r2SCAN meta-GGA predicts that V3Zn (space group Pm-3n) has a total magnetic moment of 0.00 μB/formula unit.
r2SCAN+rVV10 predicts that Y3MnTe (space group P21/m) has a magnetic moment of 0.00 μB/formula unit.
r2SCAN+rVV10 gives monoclinic Ag3CsS2 (space group C2/m) a net magnetic moment of 0.00 μB per formula unit.
r2SCAN meta-GGA predicts that tetragonal NbSiSe (space group P4/nmm) has a net moment per formula unit of 0.00 μB.
r2SCAN meta-GGA gives tetragonal Al2AuNb (space group P4/mmm) a net moment per formula unit of 0.00 μB.
DFT (PBEsol) gives hexagonal BiHg5Li3 (space group P-62m) a total spin moment per formula unit of 0.00 μB.
r2SCAN meta-GGA gives monoclinic NiLa4S7 (space group C2/m) a magnetic moment of 0.50 μB/formula unit.
r2SCAN+rVV10 gives orthorhombic Ag3PTe4 (space group Pmn21) a net moment m per formula unit of 0.00 μ_B.
r2SCAN meta-GGA gives monoclinic Si3B4 (space group P2/m) a net moment m per formula unit of 0.00 μ_B.
DFT (PBEsol) predicts that Mn3FeHg2Al2 (space group Fmmm) (remark: another spin order may be lower) has a net moment m per formula unit of 10.60 μ_B.
r2SCAN meta-GGA gives rhombohedral BeB2O4 (space group R-3) a net moment m per formula unit of 0.00 μ_B.
optB88-vdW gives orthorhombic Ni3LaBa2O7 (space group Pmmm) a total spin moment of 2.10 μB per formula unit.
r2SCAN meta-GGA predicts that cubic RbNiF3 (space group Pm-3m) has a total spin moment of 0.00 μB/formula unit.
PBE+U gives tetragonal TiFeSbO6 (space group P42nm) a total magnetic moment of 0.00 μB per formula unit.
r2SCAN meta-GGA predicts that rhombohedral ULuC2 (space group R-3m) has a magnetic moment per formula unit of 0.00 μB.
r2SCAN meta-GGA gives orthorhombic Ga2NiLu (space group Cmcm) a magnetic moment of 0.00 μB per formula unit.